DFT results

According to r2SCAN, tetragonal Cs2Zr11Al3Bi2 [I4/mmm] has a net magnetic moment of 0.00 μB/formula unit.

According to PBEsol, orthorhombic NbFeIrNi [Pmmm] has a net magnetic moment of 1.58 μB/formula unit.

According to r2SCAN, Sr2MnS2F2 [P-4m2] has a net magnetic moment of 0.00 μB/formula unit.

At the r2SCAN+rVV10 level, orthorhombic Al4Se3 [Pnnm] shows a net magnetic moment of 0.00 μB/formula unit.